First-principles data

| Crystal | Space group | Case | Functional | Remark | Result |
|---|---|---|---|---|---|
| BaNi2S3 | No. 63 | - | r2SCAN meta-GGA | - | hole effective mass along the a axis 0.90 m₀; hole effective mass along [010] 1.0 m₀; hole effective mass along the c axis 4.4 m₀ |
| Na3Bi | Fm-3m | - | r²SCAN+rVV10 | - | m*_DOS (electrons) 0.033 m₀; electron effective density of states (Nc) at room temperature 1.5e+17 cm^-3; energy separation between the two lowest conduction bands 3.86 eV; effective mass of holes 0.71 m₀; hole DOS mass mdh 3.7 m₀; NV (300 K) 1.8e+20 cm^-3 |
| Ba6Ag5Ga | No. 71 | - | r2SCAN meta-GGA | - | resistivity–mean free path product along the worst axis 29.1 ×10⁻¹⁶ Ω m² |
| CsCu2CoBr8 | No. 2 | - | r²SCAN+U+rVV10 | - | E_form -0.6 eV per atom |
| CaPdPt2O6 | No. 65 | - | r2SCAN meta-GGA | - | effective mass of electrons 2.50 m₀ |
| Cs3Rb2AtO6 | No. 12 | - | r2SCAN meta-GGA | - | mh* along [101] 2.9 m₀; mh* along [10−1] 11 m₀; hole effective mass along [010] 35 m₀ |
| InGaO3(0001) (P6_3/mmc) with a LaPt2(111) (Fd-3m) overlayer | - | - | r²SCAN+rVV10 | - | shortest distance across the interface 2.26 angstrom; interface dipole potential -1.48 eV |
| C14H8N2Se3 | No. 29 | - | r²SCAN+D4 | - | calculated min. direct gap 1.426 eV |
| R-3m Ba3As2O8(01-12) on Cmcm AgCuS(110), fit 2 | - | - | r²SCAN+rVV10 with HSE06 band edges | - | valence band discontinuity ΔEv (positive if higher in the film) -3.20 eV; conduction band discontinuity ΔEc (positive if higher in the film) 1.95 eV |
| RbLiAc2S4 | No. 63 | - | r²SCAN+rVV10 shifted to the HSE06 gap | - | direct absorption onset at α = 1 μm⁻¹ 3.54 eV; calculated excess of the optical onset over the energy gap 0.47 eV; direct absorption onset at α = 10 μm⁻¹ 4.31 eV; coefficient of direct absorption for 589 nm light 0.00 per μm; ideal PCE at 0.5 μm absorber thickness (direct transitions only) 1.2 % |
| Ba2Pd6BSb | No. 166 | - | r2SCAN meta-GGA | - | elastic constant C11 120 GPa; elastic constant C12 66.1 GPa; elastic constant C13 75.9 GPa; elastic constant C33 122 GPa; elastic constant C44 35.4 GPa; elastic constant C14 -5.8 GPa |
| Sb2TeSe2 | R3m | N on Se's site, site 3a at 0 0 0.83 | HSE06 hybrid DFT | - | (0/-) acceptor level above the valence band 0.00 eV; (0/-) acceptor level below the conduction band 0.64 eV |
| HfZr2Pt3Zn3 | No. 38 | - | r2SCAN meta-GGA | - | average DOS within approximately ±0.4 eV of the Fermi level 0.585 states/eV per atom; highest zone-center phonon frequency of the computed cell 208.9 cm-1; enthalpy of mixing ΔH_mix from the P-62m end members ZrPtZn and HfPtZn -0.066 meV per atom |
| defect pyrochlore RbFe2F6 | - | - | r²SCAN+U | - | average Rb Bader charge 0.93 e; average Fe Bader charge 1.88 e; average F Bader charge -0.78 e |
| RbCaRhCl6 | No. 149 | - | r²SCAN+rVV10 shifted to the HSE06 gap | - | direct absorption onset at α = 1 μm⁻¹ 3.73 eV; calculated excess of the optical onset over the energy gap 0.06 eV; direct absorption onset at α = 10 μm⁻¹ 3.83 eV; coefficient of direct absorption for 589 nm light 0.00 per μm; ideal PCE at 0.5 μm absorber thickness (direct transitions only) 0.5 % |
| BaSbAs2 | C2/m | - | PET-MAD-S 1.6 (machine-learned potential) | - | E_form -0.8 eV per atom |
| Ba7PbTa32O88 | No. 149 | - | r2SCAN meta-GGA | - | atomic volume 13 Å³ per atom |
| Cu2GaAlTe4 | No. 82 | Co_Cu, site 2c at 0 0.5 0.25 | DD-RSH-CAM | - | (+/0) donor level above the valence band 1.57 eV; (+/0) donor level below the conduction band 0.33 eV |
| Ni2TaAl | Fm-3m | - | r²SCAN, from the optical spectrum | - | free-carrier plasma energy 4.21 eV |
| Hg6S5Se | No. 12 | - | r²SCAN+rVV10 | - | average DOS within approximately ±0.4 eV of the Fermi level 0.384 states/eV per atom |
| Ag3PSe4 | No. 31 | - | r2SCAN meta-GGA | - | elastic constant C11 62.2 GPa; elastic constant C12 37.8 GPa; elastic constant C13 22.1 GPa; elastic constant C22 72.7 GPa; elastic constant C23 34.4 GPa; elastic constant C33 58.8 GPa |
| Na2Li(NH2)3 | P42/m | - | r2SCAN meta-GGA | - | distance to the convex hull 0.0 meV per atom; cohesive energy 3.15 eV per atom; density ρ 1.61 g/cc |
| Na2ZnGe | No. 63 | - | r²SCAN with spin–orbit coupling | The undoped crystal's own electrons and holes change the coefficient by 10 μV/K or more up to 10²⁰ per cm³ at 300 K, up to 10²⁰ at 600 K and up to 10²⁰ at 900 K, and the second set's often at heavier doping and lower temperature too. Those values, of which some even have their sign reversed, hang on the overlap, and on giving electrons and holes the same relaxation time. r2SCAN can close a real gap. HSE06 gives these bands no gap | ratio of electrical conductivity to relaxation time at room temperature without doping 11 ×10¹⁸ per Ω m s; ratio of electrical conductivity to relaxation time at 600 K without doping 14 ×10¹⁸ per Ω m s; ratio of electrical conductivity to relaxation time at 900 K without doping 18 ×10¹⁸ per Ω m s |
| Er2Mo3Si4 | P21/c | - | r2SCAN meta-GGA | - | avg. Im ε_inter for λ from 800 to 2500 nm 34 |
| Cs2AuP | No. 63 | - | DFT (PBEsol) | - | directionally averaged hole effective mass (harmonic mean) 0.671 m₀; shear modulus (VRH average) 6.43 GPa; polycrystalline Young's modulus (Hill) 17.37 GPa; highest zone-center phonon frequency of the computed cell 300.9 cm-1; Poisson's ratio (Voigt–Reuss–Hill average) 0.351; polycrystalline P-wave velocity 2.131 km/s |
| AlN(10-10) (P6_3mc) with a Cu3Al(100) (Pmmn) overlayer | - | - | r²SCAN+rVV10 | - | shortest distance across the interface 1.95 angstrom; interface dipole potential 0.782 eV |
| Ac3WO6Cl3 | P63/m | - | r2SCAN meta-GGA | - | O 2p orbital occupancy per atom 4.7; occupied O 2p band center relative to the valence band maximum -1.93 eV; Cl 3p orbital occupancy per atom 5.3; occupied Cl 3p band center relative to the valence band maximum -1.66 eV |
| ScZn2Al2 | No. 139 | - | r2SCAN meta-GGA | - | bare conduction-electron plasma energy Ep 4.48 eV; minimum unscreened ħω_p over polarizations 3.47 eV; lowest-energy plasmon 13.93 eV; αs (opaque sample) 40 %; visible light transmittance of a 10 nm film 16 %; width of the hyperbolic region 0.00 eV |
| LiMn2(P2O7)2 | No. 1 | - | r²SCAN+U | - | electron mass parallel to the b-axis 0.77 m₀; effective electron mass at 29° to the a* axis 8.2 m₀ |
| Sc2GaN3 | No. 36 | - | r2SCAN meta-GGA | - | calculated band gap Eg 1.4 eV |
| CaHfTaIr2 | No. 119 | - | r2SCAN meta-GGA | - | average Ca Bader charge 1.42 e; average Hf Bader charge 1.55 e; average Ta Bader charge 1.15 e; average Ir Bader charge -2.06 e |
| BaMo3O10 | No. 14 | - | r2SCAN meta-GGA | - | elastic constant C44 41.8 GPa; elastic constant C55 25.3 GPa; elastic constant C66 31.4 GPa; elastic constant C15 -0.8 GPa; elastic constant C25 -16.3 GPa; elastic constant C35 -18.6 GPa |